Calculated properties

crystal & symmetry & method & result \\
\hline
V₂TiNbSi₄ & Pmmm & PET-OMat-S (machine-learned potential) & unit cell volume 113.6 Å³; number of formula units Z 1 \\
NbZrCAs & P-6m2 & DFT-r2SCAN & unit cell volume (Z = 2) 122.3 Å³ \\
Ni₃Pd₃GeSi₂ & P-6 & WC & unit cell volume (9 atoms) 114.4 Å³ \\
MnCl2 & C2/m & DFT (LDA) & unit cell volume (Z = 2) 123.1 Å³ \\
MgLaBaAsO₆ & P4₂/mmc & DFT-r2SCAN & unit cell volume 239.6 Å³; number of formula units Z 2 \\
Zr₄AcLa₃O₁₄ & R-3m & DFT-r2SCAN & unit cell volume (hexagonal axes) 961.6 Å³; number of formula units Z 3 \\
Ti₂SbBi & R-3m & PET-OMat-S (machine-learned potential) & unit cell volume (hexagonal axes) 277.0 Å³; number of atoms in the cell 12 \\
Ta2MoVS8 & Pmm2 & rVV10 & unit cell volume (Z = 1) 231.4 Å³; volume per atom 19.28 Å³ \\